crystal; method; valence band discontinuity ΔE_v (positive if higher in the film) [eV]; conduction band discontinuity ΔE_c (positive if higher in the film) [eV]; observed
orthorhombic MoO3(100)/hexagonal SrCuAs(10-10) heterojunction; r2SCAN+rVV10 with HSE06 band edges; -2.82; -0.14; -
hexagonal BN(0001)/cubic TiCoSb(110) heterojunction; r2SCAN+rVV10 with HSE06 band edges; -2.19; 1.93; -
cubic Si(100)/tetragonal Na2HgO2(001) heterojunction; r2SCAN+rVV10 with HSE06 band edges; 1.28; -0.39; -
F-43m TiCoSb(100) on Fd-3m Si(100); r2SCAN+rVV10 with HSE06 band edges; -0.43; -0.15; -
I-42d ZnSnP2(110) on F-43m GaAs(110); r2SCAN+rVV10 with HSE06 band edges; -0.376; 0.0349; the interface of GaAs with ZnSnP2: valence band offset 0.13 eV (GaAs's edge is the higher), conduction band offset 0.03 eV (GaAs's edge is the higher, staggered gaps)
tetragonal Sr2TiO4(001)/β-In2S3(001) heterojunction; r2SCAN+rVV10 with HSE06 band edges; -1.43; 0.18; -
P63mc BeO(10-10) on P212121 BaSiO3(001); r2SCAN+rVV10 with HSE06 band edges; -0.286; 2.85; -
tetragonal AuI(001)/β-SiB3(100) heterojunction; r2SCAN+rVV10 with HSE06 band edges; 1.59; 1.50; -
tetragonal BaHfN2(001)/tetragonal AgAlS2(101) heterojunction; r2SCAN+rVV10 with HSE06 band edges; 1.76; 0.71; -
tetragonal InGaP2(100) [zincblende (110)]/cubic Lu2Ti2O7(110) heterojunction; r2SCAN+rVV10 with HSE06 band edges; 1.71; -0.786; -
cubic BeSe(111)A/rhombohedral Tl2O(0001) heterojunction; r2SCAN+rVV10 with HSE06 band edges; 0.33; 2.71; -
cubic KZnF3(100)/cubic CoCr2O4(100) heterojunction; r2SCAN+rVV10 with HSE06 band edges; -2.70; -0.178; -